Calculated properties

Ba$_{2}$AuGaN (P2$_{1}$/m); r2SCAN+rVV10; mean Bader basin volume (Ba) 28.2 Å³; mean Bader basin volume (Au) 36.9 Å³; mean Bader basin volume (Ga) 19.1 Å³; mean Bader basin volume (N) 18.8 Å³
NiAl$_{2}$O (P$\bar{4}$m2); r²SCAN; density 4.36 g/cm³; cohesive energy 5.13 eV/atom; states at Fermi level 0.341 per eV per atom
C$_{17}$H$_{13}$NO$_{2}$ (P2$_{1}$); r2SCAN+rVV10; hole mass (at 2° from a) 19 m_e; hole mass (along b) 48 m_e
ordered Mg$_{0.25}$Zn$_{0.75}$Se (P$\bar{4}$3m), neutral Se vacancy defect (Vac$_{\mathrm{Se}}$), 32-atom cell, μ$_{i}$ = μ$_{i}$(pure element); TM (remark: doubtful: it includes the strain energy of another functional's geometry); formation energy 3.70 eV
YScZnAl (F$\bar{4}$3m), neutral Sc vacancy defect (Vac$_{\mathrm{Sc}}$), under scandium-rich conditions; r²SCAN; unrelaxed formation energy 2.32 eV
Sr$_{3}$Fe$_{2}$Cu$_{2}$As$_{4}$ (P2/c); r²SCAN; net magnetic moment 0.00 μB per atom
TiSn4O10 (P-1); r²SCAN; elastic constant (C45) -1.9 GPa; elastic constant (C46) 0.9 GPa; elastic constant (C56) 48.6 GPa
BaSr$_{2}$(BO$_{3}$)$_{2}$ (C2/m); r²SCAN; elastic constant (C44) 18.6 GPa; elastic constant (C55) 48.9 GPa; elastic constant (C66) 24.3 GPa; elastic constant (C15) 38.2 GPa; elastic constant (C25) 6.0 GPa; elastic constant (C35) 6.1 GPa
Ti$_{6}$NiCu (I4/mmm); r²SCAN; states at the Fermi level per eV per atom of its element (Ti 3d) 0.76; states at the Fermi level per eV per atom of its element (Ni 3d) 0.46; states at the Fermi level per eV per atom of its element (Cu 3d) 0.066
Cs2RbGe2Cl7 (C2/m); r2SCAN+rVV10; energy above hull 26 meV/atom; cohesive energy 3.33 eV/atom; density 3.25 g/cm³
Rb$_{2}$IrBr$_{2}$Cl$_{4}$ (I4/mmm); r2SCAN+rVV10; absorption of a small sphere in water (400 to 700 nm) 1.3 μm²/μm³; absorption of a small sphere in water (700 to 1350 nm) 2.3 μm²/μm³
ordered Ba$_{0.5}$Ca$_{0.5}$CrO$_{4}$ (P$\bar{3}$m1), conduction-band electrons; r2SCAN + spin-orbit coupling; highest power factor over relaxation time (300 K) 16 ×10¹⁰ W/(m K² s); highest power factor over relaxation time (600 K) 17 ×10¹⁰ W/(m K² s); highest power factor over relaxation time (900 K) 15 ×10¹⁰ W/(m K² s)